AgCrSnS₄ [Imma, #74] was studied in r2SCAN, where its rms displacement at 298 K (Ag, a) equals 0.131 Å, its rms displacement at 298 K (Ag, b) equals 0.109 Å, its rms displacement at 298 K (Ag, c) equals 0.119 Å, its rms displacement at 298 K (Cr, a) equals 0.080 Å, its rms displacement at 298 K (Cr, b) equals 0.082 Å and its rms displacement at 298 K (Cr, c) equals 0.081 Å.
CuAl2-type Zr₂Ni was studied in r2SCAN, where its rms displacement at 298 K (Zr, c) equals 0.084 Å, its rms displacement at 298 K (Zr, perpendicular to c) equals 0.092 Å, its rms displacement at 298 K (Ni, c) equals 0.087 Å and its rms displacement at 298 K (Ni, perpendicular to c) equals 0.093 Å.
Within r2SCAN, LiCaSb [Pnma, #62] is found to have a rms displacement at 298 K (Sb, a) of 0.095 Å, a rms displacement at 298 K (Sb, b) of 0.087 Å and a rms displacement at 298 K (Sb, c) of 0.100 Å.
Within r2SCAN, alpha-YSF is found to have a rms displacement at 298 K (Y, c) of 0.075 Å, a rms displacement at 298 K (Y, perpendicular to c) of 0.068 Å, a rms displacement at 298 K (S, c) of 0.075 Å, a rms displacement at 298 K (S, perpendicular to c) of 0.073 Å, a rms displacement at 298 K (F, c) of 0.084 Å and a rms displacement at 298 K (F, perpendicular to c) of 0.090 Å.
Zr(HPO₃)₂ [P3̄, #147] was studied in r2SCAN+rVV10, where its rms displacement at 298 K (Zr, c) equals 0.140 Å, its rms displacement at 298 K (Zr, perpendicular to c) equals 0.070 Å, its rms displacement at 298 K (H, c) equals 0.138 Å, its rms displacement at 298 K (H, perpendicular to c) equals 0.196 Å, its rms displacement at 298 K (P, c) equals 0.114 Å and its rms displacement at 298 K (P, perpendicular to c) equals 0.083 Å.
SnW₂O₈ [P2/c, #13] was studied in r2SCAN, where its rms displacement at 298 K (Sn, a) equals 0.074 Å, its rms displacement at 298 K (Sn, b) equals 0.065 Å, its rms displacement at 298 K (Sn, c) equals 0.065 Å, its rms displacement at 298 K (W, a) equals 0.066 Å, its rms displacement at 298 K (W, b) equals 0.061 Å and its rms displacement at 298 K (W, c) equals 0.066 Å.
Within r2SCAN+rVV10, AgIn₅Se₈ [P4̄2m, #111] is found to have a rms displacement at 298 K (Ag, c) of 0.198 Å, a rms displacement at 298 K (Ag, perpendicular to c) of 0.186 Å, a rms displacement at 298 K (In, c) of 0.129 Å, a rms displacement at 298 K (In, perpendicular to c) of 0.121 Å, a rms displacement at 298 K (Se, c) of 0.122 Å and a rms displacement at 298 K (Se, perpendicular to c) of 0.127 Å.
Within r2SCAN+rVV10, Ba₆TeSe₂S₃ [C2/m, #12] is found to have a rms displacement at 298 K (Ba, a) of 0.104 Å, a rms displacement at 298 K (Ba, b) of 0.102 Å, a rms displacement at 298 K (Ba, c) of 0.103 Å, a rms displacement at 298 K (Te, a) of 0.103 Å, a rms displacement at 298 K (Te, b) of 0.103 Å and a rms displacement at 298 K (Te, c) of 0.100 Å.
Within r2SCAN, AlB2-type ZrB₂ is found to have a rms displacement at 298 K (Zr, c) of 0.045 Å, a rms displacement at 298 K (Zr, perpendicular to c) of 0.043 Å, a rms displacement at 298 K (B, c) of 0.062 Å and a rms displacement at 298 K (B, perpendicular to c) of 0.056 Å.
YSc₃S₆ [P2₁/m, #11] was studied in r2SCAN, where its rms displacement at 298 K (S, a) equals 0.084 Å, its rms displacement at 298 K (S, b) equals 0.082 Å and its rms displacement at 298 K (S, c) equals 0.083 Å.
Within r2SCAN, Bi4Ir2O11 [P-1] is found to have a rms displacement at 298 K (Bi, a) of 0.082 Å, a rms displacement at 298 K (Bi, b) of 0.081 Å, a rms displacement at 298 K (Bi, c) of 0.079 Å, a rms displacement at 298 K (Ir, a) of 0.057 Å, a rms displacement at 298 K (Ir, b) of 0.055 Å and a rms displacement at 298 K (Ir, c) of 0.062 Å.
Ba₄OF₆ [P6₃mc, #186] was studied in r2SCAN, where its rms displacement at 298 K (Ba, c) equals 0.141 Å, its rms displacement at 298 K (Ba, perpendicular to c) equals 0.129 Å, its rms displacement at 298 K (O, c) equals 0.134 Å, its rms displacement at 298 K (O, perpendicular to c) equals 0.120 Å, its rms displacement at 298 K (F, c) equals 0.176 Å and its rms displacement at 298 K (F, perpendicular to c) equals 0.165 Å.